DFT results

Crystal & Space group & Method & Result \\
\hline
PbZrO₄ & I4₁/a & r2SCANh & unit cell volume (24 atoms) 288.7 Å³ \\
ZrRh2Bi & I4/mmm & DFT (PBEsol) & volume of the conventional unit cell (Z = 2) 139.9 Å³; volume per atom 17.49 Å³ \\
La₂Ni₈PtSi & Immm & hybrid DFT (HSE06) & unit cell volume (Z = 2) 347.1 Å³ \\
Sr6CN2Se & P4/mmm & DFT (r2SCAN) & unit cell volume 252.5 Å³; number of atoms in the cell 10 \\
MgCd₃Hg₂Te₆ & P3m1 & hybrid DFT (HSE06) & conventional cell volume 421.4 Å³; number of atoms in the cell 12 \\
Ca₂La₂O₅ & C2/m & DFT (r2SCAN) & cell volume V (36 atoms) 619.9 Å³ \\
simple cubic Sb & - & PBE+D3(BJ) & volume of the conventional unit cell 28.83 Å³; number of atoms in the cell 1 \\
KNa2VO4 & I-42m & r2SCAN+rVV10 & cell volume V 234.1 Å³; number of atoms in the cell 16 \\
full-Heusler TiCo₂Sn & - & DFT (PBEsol) & cell volume (Z = 4) 216.6 Å³ \\
Ca2FeMoO6 & P21/c & hybrid DFT (HSE06) & unit-cell volume (Z = 2) 228.6 Å³ \\
Si₃CGe₂ & I4̄m2 & r2SCAN+rVV10 & unit cell volume (Z = 2) 205.1 Å³ \\
Dy₂Fe₁₇N₃ & R3̄m & DFT (r2SCAN) & unit cell volume (hexagonal axes) 820.4 Å³; number of formula units Z 3 \\
rhombohedral Ni₃Se₂ & - & PET-OMAD-S (machine-learned potential) & volume of the unit cell (hexagonal axes) 217.4 Å³; number of atoms in the cell 15 \\
Co4GeB & Pnma & DFT (r2SCAN) & unit cell volume 246.5 Å³; number of formula units Z 4 \\
Sr₃CuRhO₆ & C2/c & DFT (r2SCAN) & unit cell volume 599.3 Å³; number of formula units Z 4; volume per atom 13.62 Å³ \\
HfZr₃Si₄Se₂S₂ & I4mm & DFT (r2SCAN) & volume of the unit cell 432.8 Å³; number of formula units Z 2 \\